[DFT-r2SCAN] orthorhombic NSr2Tl (space group Cmcm, orthorhombic), wavelength: 633, thickness: 10: smallest principal plasma frequency ħω_p = 0.82 eV, 633 nm reflectivity = 43 %, plasmonic figure of merit −ε′/ε″ at 633 nm = 0.00, L* = 66, colour coordinate a* = 9, b* component in CIE L*a*b* color space = -4
[DFT-PBEsol] YScP (space group Pnma), wavelength: 633, thickness: 10: smallest principal plasma frequency ħω_p = 2.00 eV, middle principal plasma frequency normalised by the highest = 0.87, 633 nm reflectivity = 36 %, plasmonic figure of merit −ε′/ε″ at 633 nm = 0.00, L* = 68, colour coordinate a* = 0.00
[DFT-r2SCAN] CaB2 (space group P6/mmm): smallest principal plasma frequency ħω_p = 2.77 eV, α_sol (flat surface) = 51 %, plasmonic figure of merit −ε′/ε″ at 800 nm = 0.58, 800 nm reflectivity = 50 %, light transmittance τ_v of a layer of thickness 10 nm under daylight illumination = 55 %, polarization contrast in reflectance at 800 nm = 47 points
[DFT-PBEsol] tetragonal BLi2Pt2 (space group P4/mbm, tetragonal), wavelength: 633, thickness: 10: smallest principal plasma frequency ħω_p = 4.21 eV, middle principal plasma frequency normalised by the highest = 0.90, optical transmission window width above the lowest-energy plasmon = 0.20 eV, 633 nm reflectivity = 28 %, plasmonic figure of merit −ε′/ε″ at 633 nm = 0.00, L* = 63
[DFT-r2SCAN] 4Hc-TaSe2 (space group P63mc): smallest principal plasma frequency ħω_p = 0.56 eV, α_sol (flat surface) = 69 %, plasmonic figure of merit −ε′/ε″ at 1550 nm = 0.88, 1550 nm reflectivity = 73 %, polarization contrast in reflectance at 1550 nm = 14 points, middle principal plasma frequency normalised by the highest = 1
[DFT-r2SCAN] rhombohedral Ca2N (space group R-3m, rhombohedral): smallest principal plasma frequency ħω_p = 0.88 eV, α_sol (flat surface) = 67 %, light transmittance τ_v of a layer of thickness 200 nm under daylight illumination = 5 %
[DFT-r2SCAN] trigonal AcAu3PbRa (space group P3m1, trigonal), wavelength: 633, thickness: 10: smallest principal plasma frequency ħω_p = 1.71 eV, 633 nm reflectivity = 60 %, plasmonic figure of merit −ε′/ε″ at 633 nm = 0.43, L* = 80, colour coordinate a* = 0.00, b* component in CIE L*a*b* color space = 7
[DFT-r2SCAN] YNiAl4Ge2 (space group R-3m), wavelength: 633, thickness: 10: smallest principal plasma frequency ħω_p = 2.70 eV, 633 nm reflectivity = 48 %, plasmonic figure of merit −ε′/ε″ at 633 nm = 0.00, L* = 77, colour coordinate a* = -3, b* component in CIE L*a*b* color space = 2
[DFT-PBEsol] YScSe2 (space group P-3m1), wavelength: 633, thickness: 10: smallest principal plasma frequency ħω_p = 3.53 eV, 633 nm reflectivity = 46 %, plasmonic figure of merit −ε′/ε″ at 633 nm = 0.31, L* = 63, colour coordinate a* = 15, b* component in CIE L*a*b* color space = 17
[r2SCAN+rVV10] hexagonal BiNbSe2 (space group P-6m2, hexagonal), wavelength: 633, thickness: 10: smallest principal plasma frequency ħω_p = 1.49 eV, 633 nm reflectivity = 41 %, plasmonic figure of merit −ε′/ε″ at 633 nm = 0.00, L* = 69, colour coordinate a* = 3, b* component in CIE L*a*b* color space = -7
[DFT-r2SCAN] hexagonal GaPtTi (space group P63/mmc, hexagonal): smallest principal plasma frequency ħω_p = 3.52 eV, mean interband contribution to Im ε between 800 and 2500 nm = 35.9
[r2SCAN+rVV10] Hg2InNbF6 (space group P-31m): smallest principal plasma frequency ħω_p = 0.12 eV, α_sol (flat surface) = 43 %, plasmonic figure of merit −ε′/ε″ at 633 nm = 1.53, 633 nm reflectivity = 55 %
[DFT-r2SCAN] tetragonal LiPt2Zn (space group P4/mmm, tetragonal), wavelength: 633, thickness: 10: smallest principal plasma frequency ħω_p = 6.74 eV, 633 nm reflectivity = 67 %, plasmonic figure of merit −ε′/ε″ at 633 nm = 0.52, L* = 85, colour coordinate a* = 0.00, b* component in CIE L*a*b* color space = 3
[r2SCAN+rVV10] monoclinic CIY (space group C2/m, monoclinic): smallest principal plasma frequency ħω_p = 0.58 eV, α_sol (flat surface) = 61 %, plasmonic figure of merit −ε′/ε″ at 633 nm = 0.00, 633 nm reflectivity = 33 %, light transmittance τ_v of a layer of thickness 10 nm under daylight illumination = 87 %, polarization contrast in reflectance at 633 nm = 62 points
[r2SCAN+rVV10] rhombohedral NaSe2Sn (space group R-3m, rhombohedral): smallest principal plasma frequency ħω_p = 2.32 eV, α_sol (flat surface) = 68 %, plasmonic figure of merit −ε′/ε″ at 633 nm = 0.00, 633 nm reflectivity = 27 %, light transmittance τ_v of a layer of thickness 10 nm under daylight illumination = 57 %, polarization contrast in reflectance at 633 nm = 1 points
[r2SCAN+rVV10] rhombohedral BCLi2 (space group R-3m, rhombohedral): smallest principal plasma frequency ħω_p = 0.84 eV, α_sol (flat surface) = 44 %, plasmonic figure of merit −ε′/ε″ at 633 nm = 1.56, 633 nm reflectivity = 77 %
[DFT-r2SCAN] tetragonal Bi3Li4Pd3 (space group I-4m2, tetragonal): smallest principal plasma frequency ħω_p = 5.43 eV, α_sol (flat surface) = 27 %, plasmonic figure of merit −ε′/ε″ at 633 nm = 3.56, 633 nm reflectivity = 85 %, light transmittance τ_v of a layer of thickness 10 nm under daylight illumination = 74 %
[DFT-PBEsol] cubic CaLuRh4 (space group F-43m, cubic), wavelength: 633, thickness: 10: smallest principal plasma frequency ħω_p = 4.52 eV, 633 nm reflectivity = 74 %, plasmonic figure of merit −ε′/ε″ at 633 nm = 0.87, L* = 85, colour coordinate a* = 3, b* component in CIE L*a*b* color space = 7
[DFT-r2SCAN] rhombohedral Ca2IPdSi (space group R3m, rhombohedral), wavelength: 633, thickness: 10: smallest principal plasma frequency ħω_p = 0.29 eV, 633 nm reflectivity = 34 %, plasmonic figure of merit −ε′/ε″ at 633 nm = 0.00, L* = 62, colour coordinate a* = 3, b* component in CIE L*a*b* color space = 6
[DFT-PBEsol] BaMo6S8 (space group R-3), wavelength: 633, thickness: 10: smallest principal plasma frequency ħω_p = 1.66 eV, middle principal plasma frequency normalised by the highest = 1, 633 nm reflectivity = 43 %, plasmonic figure of merit −ε′/ε″ at 633 nm = 0.00, L* = 70, colour coordinate a* = 3
[DFT-PBEsol] orthorhombic PSiZr (space group Pnma, orthorhombic), wavelength: 633, thickness: 10: smallest principal plasma frequency ħω_p = 3.35 eV, 633 nm reflectivity = 50 %, plasmonic figure of merit −ε′/ε″ at 633 nm = 0.00, L* = 76, colour coordinate a* = 1, b* component in CIE L*a*b* color space = 1
[DFT-r2SCAN] tetragonal Ba2Po5Te (space group P4/mmm, tetragonal): smallest principal plasma frequency ħω_p = 6.32 eV, α_sol (flat surface) = 20 %, plasmonic figure of merit −ε′/ε″ at 633 nm = 4.97, 633 nm reflectivity = 88 %, light transmittance τ_v of a layer of thickness 10 nm under daylight illumination = 79 %
[DFT-PBEsol] ThTc3C (space group Pm-3m), wavelength: 633, thickness: 10: smallest principal plasma frequency ħω_p = 5.78 eV, 633 nm reflectivity = 43 %, plasmonic figure of merit −ε′/ε″ at 633 nm = 0.00, L* = 73, colour coordinate a* = -2, b* component in CIE L*a*b* color space = -2
[DFT-r2SCAN] half-Heusler CuMgSn: smallest principal plasma frequency ħω_p = 7.10 eV, α_sol (flat surface) = 32 %, plasmonic figure of merit −ε′/ε″ at 555 nm = 0.00, 555 nm reflectivity = 19 %, light transmittance τ_v of a layer of thickness 10 nm under daylight illumination = 69 %, polarization contrast in reflectance at 555 nm = 0 points
[r2SCAN+D4] orthorhombic AsHfTe (space group Immm, orthorhombic), wavelength: 633, thickness: 10: smallest principal plasma frequency ħω_p = 1.26 eV, 633 nm reflectivity = 42 %, plasmonic figure of merit −ε′/ε″ at 633 nm = 0.00, L* = 71, colour coordinate a* = -1, b* component in CIE L*a*b* color space = 4
[DFT-PBE] hexagonal C2CrSc (space group P63/mmc, hexagonal), wavelength: 633, thickness: 10: smallest principal plasma frequency ħω_p = 4.17 eV, 633 nm reflectivity = 45 %, plasmonic figure of merit −ε′/ε″ at 633 nm = 0.18, L* = 67, colour coordinate a* = 10, b* component in CIE L*a*b* color space = -6
[DFT-r2SCAN] monoclinic AgCu3Ga6O9 (space group P21/m, monoclinic), wavelength: 633, thickness: 10: smallest principal plasma frequency ħω_p = 0.22 eV, middle principal plasma frequency normalised by the highest = 0.94, optical transmission window width above the lowest-energy plasmon = 0.00 eV, 633 nm reflectivity = 39 %, plasmonic figure of merit −ε′/ε″ at 633 nm = 0.66, L* = 51
[DFT-PBEsol] trigonal C16HgK4 (space group P-3m1, trigonal), wavelength: 633, thickness: 10: smallest principal plasma frequency ħω_p = 0.31 eV, middle principal plasma frequency normalised by the highest = 1, optical transmission window width above the lowest-energy plasmon = 0.59 eV, 633 nm reflectivity = 63 %, plasmonic figure of merit −ε′/ε″ at 633 nm = 1.31, L* = 66
[DFT-r2SCAN] cubic AlInPd2 (space group Fm-3m, cubic): smallest principal plasma frequency ħω_p = 8.24 eV, α_sol (flat surface) = 27 %, plasmonic figure of merit −ε′/ε″ at 633 nm = 2.93, 633 nm reflectivity = 79 %, light transmittance τ_v of a layer of thickness 10 nm under daylight illumination = 65 %
[DFT-r2SCAN] MgHf2S4 (space group P2/m): smallest principal plasma frequency ħω_p = 2.06 eV, α_sol (flat surface) = 57 %, plasmonic figure of merit −ε′/ε″ at 633 nm = 0.00, 633 nm reflectivity = 19 %, light transmittance τ_v of a layer of thickness 10 nm under daylight illumination = 89 %, polarization contrast in reflectance at 633 nm = 15 points
[r2SCAN+rVV10] rhombohedral Cl2HK4 (space group R-3m, rhombohedral): smallest principal plasma frequency ħω_p = 0.01 eV, α_sol (flat surface) = 71 %, plasmonic figure of merit −ε′/ε″ at 633 nm = 0.00, 633 nm reflectivity = 8 %
[DFT-r2SCAN] BaCdSb2 (space group I4/mmm): smallest principal plasma frequency ħω_p = 0.31 eV, α_sol (flat surface) = 55 %, plasmonic figure of merit −ε′/ε″ at 350 nm = 0.00, 350 nm reflectivity = 48 %, light transmittance τ_v of a layer of thickness 10 nm under daylight illumination = 47 %, polarization contrast in reflectance at 350 nm = 1 points